DFT-r2SCAN predicts that LaCrIrO6 (space group P312, no. 149) has a calculated direct gap Eg^dir of 0.44 eV.
PET-OMAD-S (machine-learned potential) gives WVC2 (space group P-6m2) (remark: without LO-TO splitting) a highest phonon wavenumber at q = 0 (without LO–TO splitting) of 781 cm-1.
WC predicts that cubic strontium fluoride (space group Fm-3m, no. 225) (+1.5% (110) biaxial strain, out-of-plane dimension fixed) has an E_strained − E_unstrained of 3.499 meV/atom and a ⟨σ∥⟩ (tension positive) of 2.334 GPa.
DFT-r2SCAN predicts that KNbSe3 (space group Pna21, no. 33) has an atomic volume of 28.3 Å³/atom.
DFT-PBEsol gives Li2HgBr4 (space group Pc) a formation energy from the elements of -1.06 eV per atom.
DFT (LDA) predicts that hexagonal tantalum diboride ((11-20) in-plane biaxial strain of -2%) has a DOS near EF (about ±0.2 eV) of 0.300 states/eV per atom, a ⟨vF⟩ of 9.274 10⁵ m/s, a polarization-averaged intraband plasma energy of 9.262 eV and a mean ρ0 × λ over crystal directions of 5.847 10⁻¹⁶ Ω m².
DFT-PBEsol gives InAl2SbAs2 (space group I-4m2, no. 119) a directionally averaged hole effective mass (harmonic mean) of 0.128 m0, an isotropic shear modulus μ (Hill approximation) of 31.14 GPa, an E_Hill of 79.58 GPa, a C11 of 107.8 GPa and a C12 of 26.00 GPa.
DFT-r2SCAN predicts that Ga4AlN5 (space group P63mc) has an atomic volume of 11.2 Å³/atom.
DFT-PBEsol predicts that La3SmAl2 (space group Pmc21) has a mass per unit volume of 6.07 g cm⁻³ and a DOS at EF of 0.97 per eV per atom.
DFT-PBEsol gives TcSi (space group P-6m2, no. 187) a ρ(300 K) of 15.2 μΩ cm.
DFT-PBE gives wolframite-type ScTaO4 (space group P2/c) a mass per unit volume of 6.73 g cm⁻³, an energy relative to the most stable decomposition products of -54 meV/atom and a cohesion energy of 7.31 eV per atom.
r²SCAN+rVV10 predicts that BaHfSe3 (space group Pnma, no. 62) has a shear modulus μ of 33 GPa and a Young's modulus E of 86 GPa.